- Li2CaLuMgAlN4 (space group P21/m): DFT-r2SCAN cell volume V (20 atoms) 229.4 Å³
- TiAsH (space group F-43m, no. 216): HSE12 unit cell volume (Z = 4) 187.2 Å³
- TiReO4 (space group P2/c): r²SCAN+rVV10 cell volume (12 atoms) 124.4 Å³
- RuW2N3 (space group R32): DFT-r2SCAN unit-cell volume (hexagonal axes, 36 atoms) 364.5 Å³
- Ra2AcSbO6 (space group R-3): r²SCANh conventional cell volume (hexagonal axes) 516.0 Å³, number of formula units Z 3, volume per atom 17.20 Å³
- Cd₂MgZnTe₄ (space group Amm2, no. 38): PET-OMAD-S+D3(BJ) (machine-learned potential) conventional cell volume 498.3 Å³, number of atoms in the cell 16, volume per atom 31.15 Å³
- Ta₂Ti₃WMo₁₀ (space group Pmmm, no. 47): DFT-PBEsol unit-cell volume (Z = 1) 248.7 Å³
- NaB2P2 (space group P-3m1): DFT-r2SCAN unit cell volume (Z = 1) 69.20 Å³
- MgAl₂As₂Se₄ (space group P-3m1, no. 164): optB86b-vdW conventional cell volume 220.8 Å³, number of atoms in the cell 9, volume per atom 24.53 Å³
- NdCrB₂S (space group P3m1, no. 156): DFT-PBE unit cell volume 66.40 Å³, number of atoms in the cell 5
- BaSrScOsO₆ (space group F-43m, no. 216): DFT-r2SCAN volume of the conventional unit cell 528.8 Å³, number of atoms in the cell 40
- In6Te2SeS3 (space group Cm): PET-MAD-S 1.6+D3(BJ) (machine-learned potential) volume of the unit cell (Z = 2) 713.2 Å³
- CdBeO₂ (space group I-42d, no. 122): DFT-r2SCAN cell volume V (16 atoms) 165.6 Å³
- LaCu₃B (space group Pm-3m, no. 221): PET-OMAD-S (machine-learned potential) unit cell volume (5 atoms) 75.00 Å³
- Mn2FeNbO6 (space group R3): r²SCAN+U cell volume V (hexagonal axes) 338.7 Å³, number of atoms in the cell 30, volume per atom 11.29 Å³
- ZrTiO₄Br₄ (space group C2, no. 5): r²SCAN+D3(BJ) unit cell volume 445.7 Å³, number of atoms in the cell 20, volume per atom 22.29 Å³
- B8 AlP: DFT-HSE06 unit cell volume (4 atoms) 63.60 Å³
- BaSrFeO₄ (space group Cmcm, no. 63): r²SCAN+U unit cell volume 396.2 Å³, number of formula units Z 4
- HfSi (space group F-43m): MACE-MPA-0 (machine-learned potential) unit-cell volume (Z = 4) 224.6 Å³
- mu-Ta₇Ni₆: r²SCAN+rVV10 volume of the unit cell (hexagonal axes) 550.7 Å³, number of atoms in the cell 39
- CsPaSe3 (space group Pnma): r²SCAN+rVV10 cell volume 686.4 Å³, number of formula units Z 4
- NaIr₅Zn₂Al₂As (space group I4/mmm, no. 139): DFT-r2SCAN unit cell volume (Z = 4) 663.1 Å³
- CsCl-type TmAu: DFT-r2SCAN unit cell volume 43.64 Å³, number of atoms in the cell 2
- Pb₂CGe (space group P6₃mc, no. 186): DFT-PBEsol unit-cell volume 196.7 Å³, number of atoms in the cell 8